Compound & Symmetry & Theory & Remark & Result \\
\hline
Ga$_{3}$SiCN$_{3}$ & Pm, No. 6 & r²SCAN & - & unit cell volume 88.24 Å³; number of atoms in the cell 8 \\
InLi$_{3}$O$_{2}$ & Cmce, No. 64 & SevenNet-0 (machine-learned potential) & doubtful: it relaxed to a cell whose proportions differ from the given one's by over 8% & volume of the unit cell 325.7 Å³; number of formula units Z 4 \\
CsCl-type ScPt & - & r²SCAN & - & cell volume 35.62 Å³; number of formula units Z 1 \\
Pb3TeO4I2 & Amm2 & r²SCAN & - & unit cell volume (Z = 2) 455.2 Å³ \\
HfSiN2O & P21 & r²SCAN & - & unit cell volume (Z = 2) 154.9 Å³ \\
ordered Ga$_{0.625}$Al$_{0.375}$P$_{0.625}$As$_{0.375}$ & P3m1, No. 156 & GGA-PBEsol & - & cell volume 338.2 Å³; number of atoms in the cell 16 \\
HgCd$_{3}$Ta$_{4}$O$_{14}$ & C2/m, No. 12 & HSE06 & - & unit cell volume 564.5 Å³; number of formula units Z 2; volume per atom 12.83 Å³ \\
La3CrTi3O12 & P1 & r2SCAN+U & - & cell volume (Z = 1) 234.1 Å³ \\